Calculated properties

Within r²SCAN+rVV10, harmonic, at constant volume, KWO₃ [Pm3̄m] is found to have a harmonic heat capacity at 298 K by r2SCAN of 96.0 J/(mol K).
rutile HfO2 [P42/mnm] was studied in r²SCAN, harmonic, at constant volume, where its harmonic heat capacity at 298 K by r2SCAN equals 57.6 J/(mol K). As measured, HfO2 (phase not stated) has a heat capacity of 60.3 J/(mol K) (298 K).
Ba2Ca2As2O [I4/mmm] was studied in r²SCAN+rVV10, harmonic, at constant volume, where its harmonic heat capacity at 298 K by r2SCAN equals 163.8 J/(mol K).
BaRh₂In₅ [Immm] was studied in r²SCAN, harmonic, at constant volume, where its harmonic heat capacity at 298 K by r2SCAN equals 194.4 J/(mol K).
Within r²SCAN+rVV10, harmonic, at constant volume, LiBiS2 [P-3m1] is found to have a harmonic heat capacity at 298 K by r2SCAN of 94.0 J/(mol K).
Zr₅Sb₃As [P6₃/mcm] was studied in r²SCAN+rVV10, harmonic, at constant volume, where its harmonic heat capacity at 298 K by r2SCAN equals 213.3 J/(mol K).
Tb5GeTe4 [I4/m] was studied in r²SCAN+rVV10, harmonic, at constant volume, where its harmonic heat capacity at 298 K by r2SCAN equals 243 J/(mol K).
Within r²SCAN, harmonic, at constant volume, Na2InAlTe4 [I-4] is found to have a harmonic heat capacity at 298 K by r2SCAN of 191.2 J/(mol K).
Nb₂CS MAX phase was studied in r²SCAN, harmonic, at constant volume, where its harmonic heat capacity at 298 K by r2SCAN equals 82.0 J/(mol K).
Within r²SCAN+rVV10, harmonic, at constant volume, Zr₂BeGeTe [P6̄m2] (element: Ge) is found to have a harmonic heat capacity at 298 K by r2SCAN of 109.0 J/(mol K).
MgN₂ [R3̄m] was studied in r²SCAN, harmonic, at constant volume, where its harmonic heat capacity at 298 K by r2SCAN equals 53.7 J/(mol K).
MgZr₃N [Pm3̄m] (element: Zr) was studied in r²SCAN, harmonic, at constant volume, where its harmonic heat capacity at 298 K by r2SCAN equals 109.5 J/(mol K).
Ga5P3Se3 [Pmc21] was studied in r²SCAN+rVV10, harmonic, at constant volume, where its harmonic heat capacity at 298 K by r2SCAN equals 248 J/(mol K).
Within r²SCAN, harmonic, at constant volume, vaterite-type lutetium orthoborate (LuBO3) [C2/c] is found to have a harmonic heat capacity at 298 K by r2SCAN of 78.0 J/(mol K).
Within r²SCAN, harmonic, at constant volume, LiSc3O4 [Pm-3m] is found to have a harmonic heat capacity at 298 K by r2SCAN of 156.0 J/(mol K).
Within r²SCAN+rVV10, harmonic, at constant volume, NaSn₄Se₅ [I4/m] is found to have a harmonic heat capacity at 298 K by r2SCAN of 244 J/(mol K).
Cs8In2O7 [P21/c] was studied in r²SCAN, harmonic, at constant volume, where its harmonic heat capacity at 298 K by r2SCAN equals 391 J/(mol K).
Ag2HgGeTeS3 [P1] (element: Ge) was studied in r²SCAN+rVV10, harmonic, at constant volume, where its harmonic heat capacity at 298 K by r2SCAN equals 187.2 J/(mol K).
SrLaIn [Pnma] was studied in r²SCAN, harmonic, at constant volume, where its harmonic heat capacity at 298 K by r2SCAN equals 73.5 J/(mol K).
MgSnO₂F₂ [Pca2₁] was studied in r²SCAN, harmonic, at constant volume, where its harmonic heat capacity at 298 K by r2SCAN equals 116.4 J/(mol K).
Bi₁₂HfO₂₀ [I23] was studied in r²SCAN, harmonic, at constant volume, where its harmonic heat capacity at 298 K by r2SCAN equals 696 J/(mol K).
Within r²SCAN, harmonic, at constant volume, ZrGaSi [Cmcm] is found to have a harmonic heat capacity at 298 K by r2SCAN of 68.1 J/(mol K).
Sr₂C₁₂HF [P6̄m2] (element: Sr) was studied in r²SCAN, harmonic, at constant volume, where its harmonic heat capacity at 298 K by r2SCAN equals 189 J/(mol K).
Within r²SCAN, harmonic, at constant volume, V3B4 [Immm] is found to have a harmonic heat capacity at 298 K by r2SCAN of 109.2 J/(mol K). When V3B4 (Immm) is measured, the heat capacity is 119.01 J/(mol K) (298 K).